* sinoite (N2OSi2): GGA-PBE unit-cell volume (Z = 4) 245.6 Å³